Au2MgP2S6 in C2/m by r²SCANh => unit cell volume (22 atoms) 523.8 Å³, volume per atom 23.81 Å³
HfO4Si in R-3m by PET-OMAD-S (machine-learned potential) => unit cell volume (hexagonal axes, Z = 3) 166.0 Å³
Li2RuSi in F-43m by r²SCAN => unit cell volume 193.1 Å³, number of atoms in the cell 16
HfN5Nb2Zr2 in R3m by r²SCAN => unit cell volume (hexagonal axes, 30 atoms) 342.5 Å³
Hf4Cd4InB6 in P3m1 by r²SCAN => unit cell volume (Z = 1) 218.4 Å³
BaCr2As2 in I4/mmm by SevenNet-l3i5 (machine-learned potential) (remark: doubtful: it relaxed to a cell whose proportions differ from the given one's by over 8%) => unit cell volume 222.7 Å³, number of formula units Z 2, volume per atom 22.27 Å³
Ca2F2Fe2OS2 in I4/mmm by PET-OMat-S (machine-learned potential) => unit cell volume (Z = 2) 282.8 Å³
B6Nb3U in R3m by GGA-PBE => unit cell volume (hexagonal axes) 326.1 Å³, number of formula units Z 3